First-principles data

With DFT (r2SCAN), we obtain for KIO3 (R3c) a vib. entropy (50 K) of 23.5 J/(mol K), a vib. entropy (100 K) of 59.5 J/(mol K), a vib. entropy (200 K) of 113.5 J/(mol K), a vib. entropy (298 K) of 152.0 J/(mol K), a vib. entropy (600 K) of 229.5 J/(mol K) and a vib. entropy (1000 K) of 290.5 J/(mol K). In experiments on KIO3 (P1), the standard entropy is 151.5 J/(mol K) (298 K).
With DFT (r2SCAN), we obtain for ordered Mg0.2Zn0.8Se (P3m1) a vib. entropy (50 K) of 9.4 J/(mol K), a vib. entropy (100 K) of 26.2 J/(mol K), a vib. entropy (200 K) of 53.2 J/(mol K), a vib. entropy (298 K) of 71.4 J/(mol K), a vib. entropy (600 K) of 105.0 J/(mol K) and a vib. entropy (1000 K) of 130.4 J/(mol K).